First-principles data

At the r²SCAN level, Zr4SbAsP2 (P-6m2) shows a D(EF) with spin-orbit interaction of 0.25 per eV per atom. At the r²SCAN level, Ba4RhRe2O12 (R3m) shows a D(EF) with spin-orbit interaction of 0.25 per eV per atom. At the r²SCAN level, PdAu3Ga3 (C2/m) shows a D(EF) with spin-orbit interaction of 0.24 per eV per atom. At the r2SCAN+rVV10 level, HoInTe2 (R-3m) shows a D(EF) with spin-orbit interaction of 0.02 per eV per atom. At the r2SCAN+rVV10 level, Sc4SbTe4 (C2/m) shows a D(EF) with spin-orbit interaction of 0.30 per eV per atom. According to r2SCAN+rVV10, Au3InBi2 (Cmcm) has a D(EF) with spin-orbit interaction of 0.29 per eV per atom. At the r²SCAN level, CuPdPt2O6 (Cmmm) shows a D(EF) with spin-orbit interaction of 0.20 per eV per atom. At the r²SCAN level, Y9Mg5Pt4 (P4/mmm) shows a D(EF) with spin-orbit interaction of 0.71 per eV per atom and a cohesive energy with SOC of 4.36 eV per atom. According to r²SCAN, ZrNiIrSn (F-43m) has a D(EF) with spin-orbit interaction of 0.74 per eV per atom. At the r²SCAN level, Pd3Pt4Zn2 (C2/m) shows a D(EF) with spin-orbit interaction of 0.78 per eV per atom. At the r²SCAN level, Ba4Ir2Ga3 (C2/m) shows a D(EF) with spin-orbit interaction of 0.53 per eV per atom. At the r2SCAN+rVV10 level, Sn2BiAs (R-3m) shows a D(EF) with spin-orbit interaction of 0.40 per eV per atom. According to r2SCAN+U, Bi2FePd3O8 (P-1) has a D(EF) with spin-orbit interaction of 0.22 per eV per atom. At the r²SCAN level, Mg6Rh5Bi (Immm) shows a D(EF) with spin-orbit interaction of 0.31 per eV per atom. According to r²SCAN, Y3Mg3IrZn2 (P-62m) has a D(EF) with spin-orbit interaction of 1.01 per eV per atom and a cohesive energy with SOC of 3.37 eV per atom. According to r2SCAN+rVV10, Pt2Te3 (R-3m) has a D(EF) with spin-orbit interaction of 0.26 per eV per atom. According to r²SCAN, YRhSn (Pnma) has a D(EF) with spin-orbit interaction of 0.52 per eV per atom. According to r2SCAN+rVV10, CsTlTe2Se4 (I-42m) has a D(EF) with spin-orbit interaction of 0.22 per eV per atom. At the r²SCAN level, TaAlGe (F222) shows a D(EF) with spin-orbit interaction of 0.29 per eV per atom. At the r²SCAN level, Au4InAl (C2/m) shows a D(EF) with spin-orbit interaction of 0.27 per eV per atom. According to r²SCAN, HfMnPt2 (P4/mmm) has a D(EF) with spin-orbit interaction of 0.34 per eV per atom and a cohesive energy with SOC of 5.77 eV per atom. According to r²SCAN, HfTaPt4 (C2/m) has a D(EF) with spin-orbit interaction of 0.29 per eV per atom and a cohesive energy with SOC of 6.64 eV per atom. At the r2SCAN+rVV10 level, GaSb (R-3m) shows a D(EF) with spin-orbit interaction of 0.002 per eV per atom. According to r2SCAN+rVV10, CoVTe4 (Pmn2_1) has a D(EF) with spin-orbit interaction of 0.33 per eV per atom.